First-principles data

[r2SCAN] Sr2CdSi (strontium cadmium silicide) (Amm2): cell volume = 254.9 Å³, number of atoms in the cell = 8, volume per atom = 31.86 Å³
[PBE] Na2CuNbO4 (sodium copper niobium oxide) (P-6m2): cell volume (Z = 1) = 110.8 Å³
[LDA] Sc5GaN6 (scandium gallium nitride) (P2/m): cell volume = 127.7 Å³, number of formula units Z = 1, volume per atom = 10.64 Å³
[optB88-vdW] BaZrN2 (barium zirconium nitride) (P4/nmm): cell volume = 146.2 Å³, number of formula units Z = 2
[r2SCAN] Hf3N4 (hafnium nitride) (Pnma): cell volume (Z = 4) = 328.2 Å³
[PBEsol] Ga2Al2N3P (Pmm2): cell volume (Z = 1) = 102.3 Å³
[r2SCAN] Ho6Co2Ga intermetallic (Immm): cell volume = 852.1 Å³, number of atoms in the cell = 36
[r2SCAN] Sm2SbN (P4/nmm): cell volume = 195.4 Å³, number of atoms in the cell = 8, volume per atom = 24.42 Å³
[LDA] FeCoIn intermetallic (I4mm): cell volume (6 atoms) = 79.40 Å³, volume per atom = 13.23 Å³
[r2SCAN+rVV10] K2InGaSn4 intermetallic (P2_12_12_1): cell volume = 961.6 Å³, number of atoms in the cell = 32
[r2SCAN] LiCuAl2Se4 (lithium copper aluminum selenide) (Pc): cell volume = 357.8 Å³, number of atoms in the cell = 16
[PET-OMat-S (machine-learned potential)] Hf2N (hafnium nitride) (P4_2/mnm): cell volume (6 atoms) = 93.14 Å³, volume per atom = 15.52 Å³